Simulation summary

## Zn2MgSSe2 (No. 44)
r2SCAN meta-GGA results
conventional cell volume (Z = 2): 272.4 Å³

## Mg3In4Sn (C2/m)
r2SCAN meta-GGA results
conventional cell volume (16 atoms): 403.0 Å³

## CaMn2O8 (P-3m1)
r2SCAN+D3(BJ) results
conventional cell volume (11 atoms): 156.7 Å³
volume per atom: 14.25 Å³

## NiMn (No. 123)
optB86b-vdW results
conventional cell volume (Z = 1): 22.72 Å³

## Sn2CaGe2 (No. 12)
HSE06 hybrid DFT results
conventional cell volume: 264.0 Å³
number of atoms in the cell: 10
volume per atom: 26.40 Å³

## CaSiAs2 (C2/c)
r2SCAN meta-GGA results
conventional cell volume: 1521 Å³
number of formula units Z: 16

## NiPtBa (No. 74)
DFT (PBEsol) results
conventional cell volume: 226.4 Å³
number of formula units Z: 4
volume per atom: 18.86 Å³

## YScGeO5 (C2/c)
DFT (PBEsol) results
conventional cell volume (Z = 4): 400.5 Å³

## Zn4P2S (No. 123)
PBE+D3 results
conventional cell volume (Z = 1): 124.1 Å³

## KSeH (No. 11)
r2SCAN meta-GGA results
conventional cell volume (6 atoms): 154.6 Å³

## MoS3 (P4/ncc)
r2SCAN+D3(BJ) results
conventional cell volume: 376.5 Å³
number of formula units Z: 4
volume per atom: 23.53 Å³

## Sc2NCl2 (No. 164)
rev-vdW-DF2 results
conventional cell volume (5 atoms): 85.20 Å³

## RbAg2Au3 (P6/mmm)
r2SCAN meta-GGA results
conventional cell volume: 131.5 Å³
number of formula units Z: 1

## SnHf2O6 (No. 164)
DFT (PBEsol) results
conventional cell volume (Z = 1): 96.34 Å³

## Cd2Zn2Hg2S3Se3 (Cm)
r2SCAN meta-GGA results
conventional cell volume (24 atoms): 605.0 Å³
volume per atom: 25.21 Å³

## AgNi (Pm-3m)
EAM (force field) results
conventional cell volume: 28.90 Å³
number of formula units Z: 1

## PbInS3 (No. 12)
rev-vdW-DF2 results
conventional cell volume: 507.4 Å³
number of atoms in the cell: 20

## BeMg5SSe5 (No. 146)
HSE06 hybrid DFT results
conventional cell volume (hexagonal axes): 860.8 Å³
number of formula units Z: 3
volume per atom: 23.91 Å³

## WMoS4 (P-6m2)
PBE+D3(BJ) results
conventional cell volume: 104.0 Å³
number of formula units Z: 1

## TaVSe4 (No. 187)
PBE+D3(BJ) results
conventional cell volume (Z = 1): 119.2 Å³

## CaMn4O7 (C2/c)
PBE+U results
conventional cell volume (Z = 4): 721.0 Å³
volume per atom: 15.02 Å³

## Ga2Si2O7 (No. 15)
DFT (PBEsol) results
conventional cell volume (Z = 4): 489.1 Å³

## SnIn3Rh4 (No. 139)
r2SCAN meta-GGA results
conventional cell volume (16 atoms): 264.5 Å³

## Be6Mn2FeNi20 (Fm-3m)
DFT (PBE) results
conventional cell volume: 1208 Å³
number of atoms in the cell: 116